| crystal | theory | result |
|---|---|---|
| P63/mmc Zn(0001) on P63mc InN(0001)A | r2SCAN+rVV10 | closest atomic contact across the interface 1.90 Å; interfacial dipole shift -0.13 eV |
| fcc Cu(110) on top of monoclinic Nb2O5(100) | r2SCAN+rVV10 | closest atomic contact across the interface 1.93 Å; interfacial dipole shift -0.335 eV |
| hexagonal ScB2(0001) on top of monoclinic Sr2B2O5(001), coincidence cell 3 | r2SCAN+rVV10 | closest atomic contact across the interface 1.46 Å; interfacial dipole shift 2.09 eV |
| fluorite-type PrH2(110) on top of orthorhombic PbO(100) | r2SCAN+rVV10 | closest atomic contact across the interface 3.01 Å; interfacial dipole shift -0.72 eV |
| cubic LiZn(100) on top of cubic PbS(100) | r2SCAN+rVV10 | closest atomic contact across the interface 2.37 Å |
| P-3m1 PtSe2(0001) on P41212 MgAs4(100) | r2SCAN+rVV10 | closest atomic contact across the interface 2.62 Å; interfacial dipole shift 0.291 eV |
| Fm-3m Ag(111) on P63/mmc K3P(10-10), fit 2 | r2SCAN+rVV10 | closest atomic contact across the interface 2.98 Å; interfacial dipole shift 2.50 eV |
| 6H SiC(10-10) on top of cubic PbS(100) | r2SCAN+rVV10 | closest atomic contact across the interface 1.83 Å |
| rhombohedral CsGeI3(11-20) on top of SiO2(100) [P41212] | r2SCAN+rVV10 | closest atomic contact across the interface 1.85 Å |
| cubic ThN(100) on top of pyrochlore La2Zr2O7(110) | r2SCAN+rVV10 | closest atomic contact across the interface 2.13 Å; interfacial dipole shift 0.49 eV |
| monoclinic Ni3Sn4(100) on top of orthorhombic ZnGeN2(120) | r2SCAN+rVV10 | closest atomic contact across the interface 1.83 Å |
| fluorite-type NiSi2(111) on top of hexagonal BaAgSb(0001) | r2SCAN+rVV10 | closest atomic contact across the interface 3.19 Å; interfacial dipole shift 2.86 eV |
| hexagonal Sr(0001) on top of monoclinic HfSe3(001) | r2SCAN+rVV10 | closest atomic contact across the interface 2.99 Å; interfacial dipole shift -2.11 eV |
| cubic YB12(110) on top of perovskite YCrO3(100) | r2SCAN+rVV10 | closest atomic contact across the interface 1.44 Å; interfacial dipole shift 1.80 eV |
| fluorite-type PrH2(111) on top of monoclinic Lu2SiO5(10-1) | r2SCAN+rVV10 | closest atomic contact across the interface 2.12 Å; interfacial dipole shift -0.129 eV |
| tetragonal MoSi2(001) on top of cubic LiCl(100) | r2SCAN+rVV10 | closest atomic contact across the interface 3.14 Å; interfacial dipole shift 0.235 eV |
| fcc Pt(111) on top of rhombohedral Cs2O(0001) | r2SCAN+rVV10 | closest atomic contact across the interface 3.41 Å; interfacial dipole shift 4.19 eV |
| Fm-3m MgS(100) on R-3 Ba2BiSbO6(01-12) | r2SCAN+rVV10 | closest atomic contact across the interface 1.94 Å |
| rhombohedral Bi(0001) on top of cubic PbSe(111) | r2SCAN+rVV10 | closest atomic contact across the interface 3.52 Å; interfacial dipole shift -0.03 eV |
| cubic TaN(100) on top of tetragonal InGaAs2(100) [zincblende (110)] | r2SCAN+rVV10 | closest atomic contact across the interface 2.69 Å; interfacial dipole shift -1.68 eV |
| orthorhombic Y4C5(010) on top of tetragonal HgI2(001) | r2SCAN+rVV10 | closest atomic contact across the interface 2.97 Å; interfacial dipole shift -1.31 eV |
| fcc Au(111) on top of tetragonal HfO2(001) | r2SCAN+rVV10 | closest atomic contact across the interface 2.36 Å; interfacial dipole shift 0.16 eV |
| tetragonal Cu2CdSiTe4(001) on top of orthorhombic Sr3P4(100) | r2SCAN+rVV10 | closest atomic contact across the interface 2.22 Å |
| cubic TaN(100) on top of hexagonal SrP(10-10) | r2SCAN+rVV10 | closest atomic contact across the interface 2.45 Å; interfacial dipole shift 0.80 eV |
| monoclinic Ir4Si5(001) on top of tetragonal NbP(001) | r2SCAN+rVV10 | closest atomic contact across the interface 2.32 Å |
| hexagonal TaB2(10-11) on top of monoclinic InNbO4(110) | r2SCAN+rVV10 | closest atomic contact across the interface 1.46 Å; interfacial dipole shift 0.38 eV |
| hexagonal Zr(10-10) on top of zircon-type YVO4(110) | r2SCAN+rVV10 | closest atomic contact across the interface 2.07 Å; interfacial dipole shift -1.03 eV |
| rhombohedral Bi2Te2Se(0001) on top of chalcopyrite-type CuPN2(100) | r2SCAN+rVV10 | closest atomic contact across the interface 2.58 Å |
| monoclinic Lu2WO6(001) on top of cubic AlSb(110) | r2SCAN+rVV10 | closest atomic contact across the interface 1.73 Å; interfacial dipole shift -1.36 eV |
| Pm-3m Ba3SnO(111) on Pmn21 Cu2HgSiSe4(010) | r2SCAN+rVV10 | closest atomic contact across the interface 2.56 Å; interfacial dipole shift -2.06 eV |
| fcc Rh(111) on top of β-Mg2Si(111) | r2SCAN+rVV10 | closest atomic contact across the interface 2.40 Å; interfacial dipole shift 2.33 eV |
| β-Mo2N(001) on top of cubic SrS(100) | r2SCAN+rVV10 | closest atomic contact across the interface 2.72 Å; interfacial dipole shift 1.35 eV |